Computed values

| Formula | Space group | Theory | Result |
|---|---|---|---|
| Ti2NiPt2CuZn2 | P-4m2 | r²SCAN | Ti-site V_zz -0.13 ×10²¹ V/m²; EFG asymmetry (Ti) 0.52; abs(C_Q) for Ti 0.787 MHz; highest-frequency Ti NQR line 0.164 MHz; Ni-site V_zz -0.39 ×10²¹ V/m²; EFG asymmetry (Ni) 0.08 |
| intermetallic MgFe3Rh4 | Pmmm | r²SCAN | Mg-site V_zz -0.28 ×10²¹ V/m²; EFG asymmetry (Mg) 0.71; abs(C_Q) for Mg 1.34 MHz; highest-frequency Mg NQR line 0.370 MHz |
| intermetallic LaPdSn2 | Cmcm | r²SCAN | La-site V_zz 5.17 ×10²¹ V/m²; EFG asymmetry (La) 0.51; abs(C_Q) for La 25.7 MHz; highest-frequency La NQR line 5.37 MHz |
| CdAt2 | R-3m | r2SCAN+rVV10 | Cd-site V_zz -0.20 ×10²¹ V/m²; EFG asymmetry (Cd) 0.00; At-site V_zz -7.28 ×10²¹ V/m²; EFG asymmetry (At) 0.00 |